Simulation summary

Compound & Symmetry & System & Method & Remark & Result \\
\hline
TiZrHf$_{2}$N$_{4}$ & C2/m, #12 & +2% uniaxial strain along [100] & DFT-LDA & - & near-Fermi-level density of states (DOS, window half-width ≈ 0.2 eV) 0.363 states/eV per atom \\
TaNb3Ni2 & Amm2 & -2.4% biaxial strain in the (100) plane, other dimensions held & r2SCAN meta-GGA & - & near-Fermi-level density of states (DOS, window half-width ≈ 0.2 eV) 0.750 states/eV per atom; elastic strain energy 24.69 meV atom⁻¹; mean biaxial stress (tension positive) -11.29 GPa \\
In2SiBi2 & C2/m & - & DFT-LDA & doubtful & near-Fermi-level density of states (DOS, window half-width ≈ 0.2 eV) 0.511 states/eV per atom \\
Zn$_{2}$Sc & P6/mmm, #191 & - & DFT (PBEsol) & - & near-Fermi-level density of states (DOS, window half-width ≈ 0.2 eV) 0.710 states/eV per atom; Fermi velocity averaged over the Fermi surface 4.670 10⁵ m/s \\
Sn5Si2C & Cmm2 & - & DFT (PBEsol) & - & near-Fermi-level density of states (DOS, window half-width ≈ 0.2 eV) 0.370 states/eV per atom \\
Al5Ni & P4/mmm & - & TPSS & - & near-Fermi-level density of states (DOS, window half-width ≈ 0.2 eV) 0.386 states/eV per atom \\
AlBa$_{2}$P$_{2}$ & Cmc2$_{1}$, #36 & on the lattice of Ba2InP2 & optB88-vdW & doubtful & near-Fermi-level density of states (DOS, window half-width ≈ 0.2 eV) 0.323 states/eV per atom \\
NiZnP & I4/mmm, #139 & on the lattice of MgNiP & DFT (PBEsol) & - & near-Fermi-level density of states (DOS, window half-width ≈ 0.2 eV) 0.394 states/eV per atom; orientationally averaged unscreened plasma frequency 4.245 eV; in-plane Drude plasma frequency 4.474 eV; ħω_p,c 3.746 eV; mean ρ$_{0}$ × λ over crystal directions 15.72 10⁻¹⁶ Ω m²; (ρλ)_ab 14.28 10⁻¹⁶ Ω m² \\
Zr$_{2}$HfSc & Pnma, #62 & (001)-oriented surface, 19.2 Å film & HSE06 hybrid DFT & - & near-Fermi-level density of states (DOS, window half-width ≈ 0.2 eV) 0.618 states/eV per atom \\
InPd$_{3}$ & Pm-3m, #221 & (311)-oriented surface, 3.6 Å film & HISS & - & near-Fermi-level density of states (DOS, window half-width ≈ 0.2 eV) 0.346 states/eV per atom \\
SnHgCu$_{2}$Se$_{2}$Te$_{2}$ & Fmm2, #42 & +1% uniaxial strain along [010] & r2SCAN+SOC & - & near-Fermi-level density of states (DOS, window half-width ≈ 0.2 eV) 0.070 states/eV per atom \\
Al$_{3}$CuNiAuY$_{3}$ & P-6, #174 & - & MS2 & - & near-Fermi-level density of states (DOS, window half-width ≈ 0.2 eV) 0.704 states/eV per atom \\
La$_{2}$Sr & - & (110) film, about 8 Å thick & HSE06 hybrid DFT & - & near-Fermi-level density of states (DOS, window half-width ≈ 0.2 eV) 1.062 states/eV per atom \\
Sc2TeS & P63/mmc & -2.4% biaxial strain in the (0001) plane & DFT (PBEsol) & - & near-Fermi-level density of states (DOS, window half-width ≈ 0.2 eV) 0.280 states/eV per atom; elastic strain energy 10.91 meV atom⁻¹; mean biaxial stress (tension positive) -3.661 GPa \\
IrBiTe & Pmn21 & - & DFT-LDA & - & near-Fermi-level density of states (DOS, window half-width ≈ 0.2 eV) 0.195 states/eV per atom \\
SbInPAs & R3m & at 2 GPa & rev-vdW-DF2 & - & near-Fermi-level density of states (DOS, window half-width ≈ 0.2 eV) 0.229 states/eV per atom; Fermi velocity averaged over the Fermi surface 5.185 10⁵ m/s \\
Rh$_{4}$HfLa$_{2}$Ge$_{3}$ & P-4m2, #115 & -2% biaxial strain in the (100) plane & r2SCAN-L & - & near-Fermi-level density of states (DOS, window half-width ≈ 0.2 eV) 0.527 states/eV per atom \\
ZnPd$_{2}$Ni & Fm-3m, #225 & - & LAK & - & near-Fermi-level density of states (DOS, window half-width ≈ 0.2 eV) 0.863 states/eV per atom; Fermi velocity averaged over the Fermi surface 2.294 10⁵ m/s; spin polarisation near the Fermi level -80.97 %; largest atomic spin magnetic moment 0.958 μB \\
CuFeNb$_{3}$ & Fmmm, #69 & - & SCAN+rVV10 & - & near-Fermi-level density of states (DOS, window half-width ≈ 0.2 eV) 1.096 states/eV per atom \\
TaCo & P4/mmm & - & DFT (PBEsol) & - & near-Fermi-level density of states (DOS, window half-width ≈ 0.2 eV) 1.017 states/eV per atom; Fermi velocity averaged over the Fermi surface 4.306 10⁵ m/s; G$_{H}$ 61.86 GPa; Young's modulus E in the Hill approximation 171.1 GPa; second-order elastic constant C$_{11}$ 336.2 GPa; second-order elastic constant C$_{12}$ 182.8 GPa \\
Cu$_{3}$Ti$_{3}$SiGe$_{2}$ & P-62m, #189 & - & r2SCAN+D3(BJ) & - & near-Fermi-level density of states (DOS, window half-width ≈ 0.2 eV) 0.706 states/eV per atom \\
Ni$_{2}$LiSi & Fm-3m, #225 & (110)-oriented surface, 5.8 Å film & HSE06 hybrid DFT & - & near-Fermi-level density of states (DOS, window half-width ≈ 0.2 eV) 0.358 states/eV per atom \\
Al$_{3}$Pt$_{2}$Y & P6/mmm, #191 & - & HSE06 hybrid DFT & - & near-Fermi-level density of states (DOS, window half-width ≈ 0.2 eV) 0.372 states/eV per atom; G$_{H}$ 79.87 GPa; Young's modulus E in the Hill approximation 201.2 GPa; second-order elastic constant C$_{11}$ 220.6 GPa; second-order elastic constant C$_{12}$ 79.61 GPa; second-order elastic constant C$_{13}$ 87.73 GPa \\
Zn$_{2}$AgSc & Fm-3m, #225 & - & r2SCAN-L & - & near-Fermi-level density of states (DOS, window half-width ≈ 0.2 eV) 0.393 states/eV per atom; Fermi velocity averaged over the Fermi surface 5.797 10⁵ m/s \\